PET-OMat-S (machine-learned potential) gives ScTe (space group P63/mmc) (+1.6% biaxial strain in the (0001) plane, other dimensions held) an E$_{strained}$ − E$_{unstrained}$ of 5.462 meV atom⁻¹ and an average of the two in-plane principal stresses (tension taken as positive) of 2.048 GPa.
DFT-r2SCAN gives GeN$_2$Zr$_4$ (space group #63) an average Bader volume per Zr atom of 14.6 Å3, an average Bader volume per Ge atom of 24.6 Å3 and an average Bader volume per N atom of 13.1 Å3.
r²SCAN+rVV10 predicts that Tl2HfBr4Cl2 (space group C2/m) has an absolute value of eQV_zz/h at the chlorine nucleus of 7.80 MHz and a highest NQR transition frequency for Cl of 3.90 MHz.
r²SCAN+rVV10 predicts that AlNa$_3$P$_4$Sr$_3$ (space group #186) has an energy above the convex hull of 0.0 meV atom⁻¹, a cohesive energy of 3.48 eV atom⁻¹ and a volumetric mass density of 2.88 g/cm3.
DFT-r2SCAN gives InSe$_8$W$_4$ (space group #216) a B/G of 1.88, a longitudinal acoustic velocity of 4.08 km/s, a transverse speed of sound of 2.28 km/s, a Debye velocity of 2.53 km/s, a T$_{Debye}$ of 271 K and a minimum phonon thermal conductivity of 0.62 W m-1 K-1.
DFT-r2SCAN gives a neutral vacancy on the tin sublattice in Heusler Fe$_2$SnTi (Sn-rich) (remark: ends as Fe on Sn's site beside a vacancy of Fe) an unrelaxed defect formation energy of 4.65 eV and a Δμ$_{tot}$ of 2.2 Bohr magnetons.
r²SCAN+rVV10 predicts that CsGeI$_6$Y (space group #149) has an energy above the convex hull of 48 meV atom⁻¹, a cohesive energy of 3.18 eV atom⁻¹, a volumetric mass density of 4.02 g/cm3 and a formation enthalpy with spin-orbit coupling of -1.178 eV atom⁻¹.
DFT-r2SCAN predicts that AuCu$_2$Ti (space group #225) has a total DOS at the Fermi energy calculated with SOC of 0.51 per eV per atom.
DFT-r2SCAN predicts that Mg$_9$Nb$_7$O$_{24}$ (space group #146) has a bulk modulus K of 173 GPa.
r²SCAN + SOC predicts that CsF$_5$PdRb$_2$ (space group #127) has a valence-band spin-splitting energy of 0.00 meV, a valence-band spin-splitting constant of 0.00 eV Å, a conduction band spin-splitting energy of 0.00 meV and a spin-splitting coefficient α$_{CB}$ of 0.00 eV Å.
AM05 predicts that BaBi$_2$S$_5$Sr (space group #8) has an average volume per atom of 29.5 Å^3/atom.
PET-OMat-S (machine-learned potential) predicts that Co$_2$P$_2$Y (space group #129) has a min. optical phonon freq. at Γ (imag. as negative) of 122.5 1/cm.
DFT-HSE06 predicts that the (110) surface of RuPt8 (space group I4/mmm) (11.7 Å film) has a theoretical bandgap of 0.00 eV.
DFT-r2SCAN predicts that the (11-21) surface of TiCrAs (space group P-62m) (ending in 2 As over 2 Ti) has a vacuum work function of 4.29 eV.
r²SCAN+rVV10 predicts that Fm-3m Pd(111) on P63/mmc WS2(0001) (remark: this method failed a lab check: work of separation) has an ideal work of separation of 1.24 J/m2.
r²SCAN and r²SCAN+rVV10 gives AuCsSe$_3$ (space group #15) a low-frequency dielectric constant of 9.2.
DFT-r2SCAN predicts that S$_3$Sc$_6$Se$_2$Te (space group #12) has an elastic shear modulus of 49.4 GPa, an E of 125 GPa, a Poisson's ratio of 0.27, a volumetric mass density of 4.55 g/cm3, a K of 91.1 GPa and an elastic anisotropy (universal index) of 1.3.
r²SCAN+rVV10 predicts that InGa2Sb3 (space group Cc) has an elastic modulus c$_{44}$ of 26.7 GPa, an elastic modulus c$_{55}$ of 26.3 GPa, an elastic modulus c$_{66}$ of 32.4 GPa, an elastic modulus c$_{15}$ of 8.5 GPa, an elastic modulus c$_{25}$ of -8.2 GPa and an elastic modulus c$_{35}$ of 0.1 GPa.
DFT-r2SCAN gives AgO$_7$P$_2$Sc (space group #5) a mean on-site interatomic force constant (IFC) for Ag of 71 N/m, a mean on-site interatomic force constant (IFC) for Sc of 242 N/m, a mean on-site interatomic force constant (IFC) for P of 987 N/m and a mean on-site interatomic force constant (IFC) for O of 353 N/m.
PET-OMAD-S (machine-learned potential) predicts that In$_3$Pd$_2$Pt (space group #164) has a transverse sound velocity v$_t$ of the polycrystalline aggregate of 1.619 km/s and a θ$_D$^el of 210.9 K.
r²SCAN with HSE06 band edges gives N on O's site in YBS3O12 (space group C2/c) (site 8f at 0.03 0.25 0.88) a zero-phonon line (ZPL) for electron capture at q = 0 of 4.65 eV, a lattice reorganization energy λ (e⁻ capture, initial q = 0) of 1.55 eV, a ⟨ħω⟩ (e⁻ capture, initial q = 0) of 108 meV, a lower-bound estimate of the Huang–Rhys parameter S for electron trapping in charge state 0 of 14.4, a classical electron capture barrier for charge state 0 of 1.56 eV and an E$_{em}$ (radiative e⁻ capture, initial charge 0) of 3.10 eV.
r²SCAN+rVV10 gives a-Si$_{0.7}$Al$_{0.3}$O$_{0.46}$N$_{0.93}$ (remark: a learned potential made the glass) a specific mass of 2.95 g/cm3.
rev-vdW-DF2 predicts that an atomically thin sheet of BiS$_3$Sb (space group #12) (layer count 1) has an energy of cleavage of 0.29 J/m2.
r²SCAN+U gives O$_6$TiV$_2$ (space group #8) a first-neighbor distance r(V–O) of 1.68 Å and a first-neighbor distance r(Ti–O) of 1.81 Å.
r²SCAN+U predicts that Mg$_{14}$MnO$_{16}$Zn (space group #123) has a formation energy from the elements of -2.88 eV atom⁻¹.
DFT-HSE06 predicts that AuBr$_2$CsF (space group #139) has a theoretical bandgap of 0.43 eV.
r²SCAN+U gives Mn$_2$NbNi$_3$O$_{24}$P$_6$ (space group #1) an average volume per atom of 12.1 Å^3/atom.
DFT-r2SCAN gives Au$_6$MgPd$_5$ (space group #164) a formation energy from the elements of -0.24 eV atom⁻¹.
r²SCAN+rVV10 predicts that AgAuSe$_3$Te (space group #11) has a CIELAB lightness of 73, a CIELAB a* of 2, a CIE 1976 b* coordinate of -1 and a chroma C* of 2.
DFT-PBEsol gives the (11-20) surface of ScPtNiGa (space group P63mc) (10.4 Å film) a vacuum work function of 4.32 eV.
DFT-r2SCAN predicts that Co$_3$Se$_8$ (space group #148) has a Curie point temperature of 121 K, a T$_{MFA}$ of 171 K, a Curie-Weiss temperature θ$_{CW}$ of 171 K and a magnon bandwidth W of 402 meV.
DFT-PBEsol predicts that the (20-21) surface of ThRu3Si2 (space group P6/mmm) has a surface energy per unit area of 2.07 J/m2.